Computed values

At the r2SCAN+rVV10 level, Im-3m Na(111) on P3112 V6C5(0001) shows a work of separation of 1.53 J/m², a shortest distance across of 2.49 Å and a contact potential of -2.84 eV.
At the r2SCAN+rVV10 level, I4/mmm In (101) deposited on P6_3/mmc K3Sb (10-10), fit 2 (remark: this method failed a lab check: work of separation) shows a work of separation of 0.799 J/m².
At the r2SCAN+rVV10 level, P-6m2 MoP (10-10) deposited on F-43m AlAs (110) (remark: this method failed a lab check: work of separation) shows a work of separation of 1.14 J/m².
According to r2SCAN+rVV10, I4_1md TaAs (101) deposited on Cm B4C (010) (remark: this method failed a lab check: work of separation) has a work of separation of 2.85 J/m².
At the r2SCAN+rVV10 level, I4_1/amd YSi2 (103) deposited on P-3m1 SiTe2 (01-11) shows a work of separation of 0.852 J/m², a shortest distance across of 2.34 Å and a contact potential of -0.507 eV.
At the r2SCAN+rVV10 level, F-43m SiC(111)B on P63/mmc K3Bi(0001) shows a work of separation of 1.71 J/m², a shortest distance across of 2.61 Å and an interface dipole of 3.22 eV.
According to r2SCAN+rVV10, R3m BaTiO3 (11-20) deposited on P6_3/mmc K3P (10-10) has a work of separation of 0.467 J/m², a shortest distance across of 2.64 Å and an interface dipole of 1.50 eV.
At the r2SCAN+rVV10 level, P6_3/mmc Ti3AlC2 (0001) deposited on I4_1/amd GdVO4 (110) (remark: this method failed a lab check: work of separation) shows a work of separation of 2.80 J/m².
According to r2SCAN+rVV10, Ti (0001) on a HfO2 (110) (polar orthorhombic hafnia type) substrate (remark: this method failed its lab check) has a work of separation of 2.66 J/m², a work of adhesion (at most twice the metal's surface energy) of 2.66 J/m² and a contact angle of 84 degrees.
According to r2SCAN+rVV10, Cu(111) on TiN(110) (rock salt structure) has a work of separation of 2.67 J/m², a work of adhesion (at most twice the metal's surface energy) of 2.67 J/m², a contact angle of 63.7 degrees and a spacing of 2.13 Å.
At the r2SCAN+rVV10 level, Al (111) on a fluorite-structured SrF2 (111) substrate (remark: this method failed a lab check: a work of adhesion's change between two substrates) shows a work of separation of 0.39 J/m², a work of adhesion (at most twice the metal's surface energy) of 0.39 J/m² and a contact angle of 128 degrees.
At the r2SCAN+rVV10 level, P4_12_12 SiO2 (001) deposited on I4_1/amd ThSiO4 (110) shows a work of separation of 2.15 J/m², a shortest distance across of 1.65 Å and an interface dipole of 3.37 eV.